r2SCAN run on tetragonal KNiO₂ (P4₁2₁2) finished: ρ_calc = 3.56 g/cm^3, cohesive energy per atom = 4.05 eV atom⁻¹